Calculated properties

NbGe3 (P2) was studied in r2SCAN, where its conventional cell volume (Z = 20) equals 1440 Å³.

monoclinic La$_{2}$O(CN$_{2}$)$_{2}$ (C2/c, No. 15) was studied in r2SCAN, where its unit cell volume equals 500.8 Å³ and its number of formula units Z equals 4.

monoclinic TaW (P2/m, No. 10) was studied in PBE, where its cell volume equals 102.3 Å³, its number of formula units Z equals 3 and its volume per atom equals 17.06 Å³.

Within r2SCAN+rVV10, Han purple (BaCuSi$_{2}$O$_{6}$) (I4/mmm, No. 139) is found to have a unit cell volume (40 atoms) of 546.8 Å³ and a volume per atom of 13.67 Å³.

monoclinic Ca$_{3}$SiSe$_{5}$ (P2$_{1}$, No. 4) was studied in r2SCAN, where its unit-cell volume (Z = 8) equals 2031 Å³.

orthorhombic MnPbSeTe (Pmn2$_{1}$, No. 31) was studied in rVV10 (remark: not the ground state), where its volume of the unit cell (8 atoms) equals 249.0 Å³.

orthorhombic W$_{2}$Pd$_{3}$Pt$_{3}$ (C222, No. 21) was studied in PBEsol, where its conventional cell volume equals 236.0 Å³, its number of atoms in the cell equals 16 and its volume per atom equals 14.75 Å³.

Within r2SCAN, hexagonal Fe$_{3}$PbSb$_{2}$ (P$\bar{6}$m2, No. 187) is found to have a unit cell volume (Z = 1) of 118.4 Å³.